Cs5Sr2Bi3 in I4/mmm by PBEsol → volume of the conventional unit cell (20 atoms) 982.6 Å³